Computed values

Rb3YTa2O8 (space group #164)
functional: HSE06
calculated minimum direct band gap: 5.97 eV
calculated band gap with SOC: 5.89 eV
calculated lowest direct bandgap including spin-orbit interaction: 5.94 eV

Mg2Hg2Te3I2 (space group #115)
functional: HSE06
calculated minimum direct band gap: 0.92 eV

BiCuVO6 (space group #2)
functional: r2SCAN+rVV10
calculated minimum direct band gap: 1.55 eV

La3CoSiS7 (space group #173)
functional: r2SCAN
calculated minimum direct band gap: 0.60 eV